When NaS$_2$Y in R-3m, No. 166 is calculated with hybrid DFT (HSE06), the unit cell volume (hexagonal axes) is 271.7 Å³ and the number of formula units Z is 3. We ran DFT (r2SCAN) on AsLi$_2$Rh$_3$ in P-3m1, No. 164 and found that its unit cell volume (6 atoms) is 74.76 Å³. We ran DFT (r2SCAN) on Fe2AsPSe2 in P21 and found that its unit cell volume is 180.8 Å³ and its number of formula units Z is 2. We ran PET-MAD-S 1.6 (machine-learned potential) on α-Ti and found that its unit cell volume (2 atoms) is 34.89 Å³. We ran PET-OMAD-S (machine-learned potential) on AgMoRu in I4mm, No. 107 and found that its unit cell volume (6 atoms) is 92.25 Å³. We ran DFT (LDA) on PtSb$_2$ in P-3m1, No. 164 and found that its unit cell volume is 68.65 Å³, its number of atoms in the cell is 3 and its volume per atom is 22.88 Å³. When DyNiIn3 in Pm-3m is calculated with DFT-PBE, the unit cell volume (Z = 3) is 320.1 Å³. We ran DFT-PBEsol on NbO$_4$W in Cmmm, No. 65 and found that its unit cell volume is 136.0 Å³ and its number of formula units Z is 2. When YSH in P-6m2 is calculated with SCAN, the unit cell volume (Z = 1) is 45.29 Å³ and the volume per atom is 15.10 Å³. We ran DFT (r2SCAN) on GaO$_6$Y$_3$ in Cmc2$_1$, No. 36 and found that its unit cell volume is 530.4 Å³, its number of atoms in the cell is 40 and its volume per atom is 13.26 Å³. When Se$_3$Te in R-3c, No. 167 is calculated with DFT (r2SCAN), the unit cell volume (hexagonal axes) is 603.1 Å³, the number of formula units Z is 6 and the volume per atom is 25.13 Å³. We ran DFT (r2SCAN) on Ga$_2$LaSc$_2$ in I4/mmm, No. 139 and found that its unit cell volume is 242.1 Å³, its number of formula units Z is 2 and its volume per atom is 24.21 Å³.